First-principles data

Q: What does r²SCAN+rVV10 give for Cu2ReCl6 (space group P-31c)?
A: The unit-cell volume (Z = 2) is 390.2 Å³.

Q: What does r²SCAN+rVV10 give for ScTi3Sb4 (scandium titanium antimonide) (space group R-3m)?
A: The cell volume V (hexagonal axes) is 539.8 Å³ and the number of formula units Z is 3.

Q: What does r2SCAN give for intermetallic SrMgAu2Al (space group I-4m2)?
A: The volume of the conventional unit cell is 224.6 Å³ and the number of atoms in the cell is 10.

Q: What does r²SCAN+rVV10 give for RbLiBa2I6 (space group R3)?
A: The cell volume V (hexagonal axes) is 1409 Å³ and the number of formula units Z is 3.

Task: estimate the PBEsol result for ordered Hg0.5Cd0.5Te (space group P-4m2).
Answer: unit cell volume (4 atoms) 137.7 Å³

Q: What does vdW-DF3-opt2 give for Li2SrOsO6 (space group Fm-3m)?
A: The volume of the conventional unit cell (40 atoms) is 603.3 Å³.

Q: What does PBEsol give for SrZn2Ge2 (strontium zinc germanide) (space group I4/mmm)?
A: The unit cell volume is 198.1 Å³ and the number of atoms in the cell is 10.

Q: What does LDA give for silver metaniobate (space group P4/mbm)?
A: The unit cell volume (10 atoms) is 116.9 Å³.